Computed values

| Compound | Symmetry | System | Functional | Remark | Result |
|---|---|---|---|---|---|
| Ag3CuSc2 | #99 | - | r²SCAN | - | scandium 3d density of states at the Fermi energy per eV per scandium atom 0.56; copper 3d density of states at the Fermi energy per eV per copper atom 0.036; silver 4d density of states at the Fermi energy per eV per silver atom 0.022 |
| AgAsF6 (silver(I) hexafluoroarsenate) | #148 | (20-25) slab | band alignment in G0W0 (on r2SCAN's bands) | a learned potential puts a cut that couldn't be used 0.35 J/m² lower | G0W0 ionization potential of the most stable surface 9.76 eV; surface one-shot GW electron affinity at the most stable facet 3.27 eV |
| MnMg3Te4 | #115 | at a temperature of 300 K | r2SCAN+rVV10 | - | cubic anharmonicity of the forces at classical thermal amplitudes as a percentage of the harmonic term 23; four-phonon share of heat-carrying phonon scattering in per cent 21; tunnelling contribution as a percentage of thermal conductivity 1 |
| CaGe2O5 | #55 | - | r²SCAN | - | rms displacement u_rms of Ca along [100] at T = 298 K 0.073 Å; rms displacement of Ca along the b axis at 298 K 0.063 Å; rms thermal displacement of Ca atoms parallel to c at 298 K 0.071 Å; rms displacement u_rms of Ge along [100] at T = 298 K 0.059 Å; rms displacement of Ge along the b axis at 298 K 0.053 Å; rms thermal displacement of Ge atoms parallel to c at 298 K 0.052 Å |
| BaZrO3 | I4/mcm | self-trapped electron | r²SCAN | no self-trapped carrier was found | polaron binding energy 0.00 eV |
| LiTlMnCl4 | P21/m | - | r2SCAN+U+rVV10 | - | c-axis hole effective mass 1.3 m_e; mh* (⊥ bc plane) 7.6 m_e; hole effective mass along the b axis 12 m_e |
| SnAg2LaSi | #107 | - | r²SCAN | - | D(EF) 0.24 per eV per atom |
| α-Al2O3 | R-3c | Ca on Al's site next to Ga on Al's site | r²SCAN | some electrons of Ca_Al–Ga_Al(-3) may be the host's own | metastable (3-/2-) thermodynamic transition level above the valence band edge 6.71 eV |
| PTeS3 | #14 | - | HSE06 | - | computed band gap of the monolayer 2.25 eV |
| ZnIr2Ca2Ge3 | #8 | - | r²SCAN | - | number of electrons in occupied 4p states per Ge atom 3.1; EF-referenced center of mass of the occupied Ge 4p partial DOS -3.43 eV |
| BaTiO3(110) (P4mm) with an InI(001) (Cmcm) overlayer, coincidence cell 2 | - | - | r2SCAN+rVV10 with HSE06 band edges | - | valence band offset Ev(film) − Ev(substrate) 2.52 eV; conduction band offset Ec(film) − Ec(substrate) 0.650 eV |
| NbRhCoO6 | #102 | - | HSE06 | - | computed bandgap energy 1.0 eV |
| CrFeMgO4 | #91 | - | r2SCAN+U | - | energy above the convex hull 0.0 meV atom⁻¹; ρ 4.51 g/cm³ |
| CdSrAsI | #166 | two-dimensional (2D) nanosheet, 1 monolayer | PBEsol | - | surface electron affinity (EA) 4.8 eV |
| Co2La2Ge2C | #12 | - | r²SCAN | - | second-order elastic constant C46 11.7 GPa |
| Al3AuIr2Hf3 | #189 | - | r²SCAN | - | number of electrons in occupied 3p states per Al atom 2.4; EF-referenced center of mass of the occupied Al 3p partial DOS -3.64 eV |
| CdSb2PbO6 | #146 | - | PBEsol | - | B0 38 GPa |
| Be3SrO4 | #190 | - | r²SCAN | - | formation energy from the elements -3.0 eV atom⁻¹ |
| AlLa5Te4 | #87 | - | r2SCAN+rVV10 | - | Vzz at the Al nucleus 0.81 ×10²¹ V/m²; Al-site field-gradient asymmetry parameter 0.00; magnitude of CQ(Al) 2.89 MHz; highest pure quadrupole resonance frequency of aluminum 0.867 MHz; Vzz at the Te nucleus 3.54 ×10²¹ V/m²; Te-site field-gradient asymmetry parameter 0.42 |
| VCrKBr6 | #163 | - | r2SCAN+U+rVV10 | - | Vzz at the K nucleus -1.20 ×10²¹ V/m²; K-site field-gradient asymmetry parameter 0.00; magnitude of CQ(K) 1.75 MHz; highest pure quadrupole resonance frequency of potassium 0.873 MHz; Vzz at the Cr nucleus 0.23 ×10²¹ V/m²; Cr-site field-gradient asymmetry parameter 0.00 |
| C6H10Cu2N20(010) surface | #14 | H termination above NH2 | r2SCAN+rVV10 | - | surface relaxation Δz of the outer H atoms (relative to the slab center, outward positive) -0.72 Å |
| W2SSe3 | P3m1 | - | HSE12 | - | computed bandgap energy 1.6 eV |
| RbSbSe2 | #2 | - | r2SCAN+rVV10 | - | K/μ 1.82; speed of longitudinal sound waves 2.67 km/s; speed of sound (transverse waves) 1.50 km/s; Debye sound velocity vD 1.67 km/s; Debye temperature (ΘD) 156 K; amorphous limit of the lattice thermal conductivity 0.31 W/(m·K) |
| La2CoPtO6 | P21/c | - | r2SCAN+U | - | conduction-band effective mass 2.50 m_e |